1. CaRu2P2 [I4/mmm], on the lattice of CaNi2P2: DFT-PBEsol room-temperature resistivity 10.4 uOhm cm
2. tetragonal Al₁₃Hf₂Mg₂Sc₃ [No. 99]: DFT-r2SCAN magnetic moment per atom 0.00 μ_B/atom
3. trigonal MoTaCS [No. 156]: DFT-PBEsol minimum optical phonon frequency ω_min at the Γ point (imaginary modes negative) 165.1 cm^-1, basal-plane ρe-ph at 300 K 30.31 uOhm cm, ρc (phonon-limited, 300 K) 33.41 uOhm cm, electron-phonon interaction constant lambda 0.750, average distance an electron travels between collisions at 300 K 3.487 nm
4. orthorhombic GaTl₂Pd₃Lu₃ [No. 38]: DFT-r2SCAN crystal density 11.98 g/cc, formation energy ΔEcp relative to the most competing phases 4 meV/atom, cohesive energy of the solid 4.34 eV per atom, density of states at the Fermi level 0.63 per eV per atom
5. monoclinic SrLuO₅P [No. 15]: r2SCAN+rVV10 crystal density 5.62 g/cc, formation energy ΔEcp relative to the most competing phases 132 meV/atom, cohesive energy of the solid 6.30 eV per atom
6. orthorhombic AgNa₃S₂ [No. 72]: r2SCAN+rVV10 electron density-of-states effective mass 0.42 m_e, smallest principal value of the conduction-band effective mass tensor 0.37 m_e, electron effective mass in the heaviest direction 0.48 m_e, interband spacing to the next-higher band at the electron band edge 0.67 eV, hole density-of-states effective mass 2.71 m_e, smallest principal effective mass of holes 1.40 m_e
7. monoclinic VCo₂CsS₆ [No. 8]: DFT-HSE06 computed band-gap energy 1.03 eV
8. triclinic tungsten(V) oxytrichloride (WOCl₃) [No. 2]: r2SCAN+rVV10 average volume per atom 22.5 A^3/atom
9. LuAlO3 [R3c]: DFT-r2SCAN high-frequency dielectric constant ε∞ (r2SCAN) 3.89
10. 30-µm-thick 4H-GaN layer with a doping concentration of 2 × 10¹⁵ cm⁻³: DFT-PBEsol energy of formation from the binary constituents 3.4 meV/atom
11. trigonal Ti₃PO₂ [No. 164]: DFT-r2SCAN magnetic moment per atom 0.00 μ_B/atom
12. ZrIrSb [F-43m]: PET-OMAD, quasi-harmonic to first order (on a structure that the potential relaxed and DFT didn't) orientationally averaged coefficient of linear thermal expansion α at 300 K from a machine-learned interatomic potential 7.3 ppm/K, linear thermal expansivity α averaged over 300–1000 K with a machine-learned force field 7.6 ppm/K, average Grüneisen parameter at 300 K from a machine-learning potential 1.71, linear thermal expansion coefficient along the a axis at 300 K from a machine-learning potential 7.3 ppm/K, linear thermal expansion coefficient along the b axis at 300 K from a machine-learned potential 7.3 ppm/K, MLIP-predicted c-axis CTE at 300 K 7.3 ppm/K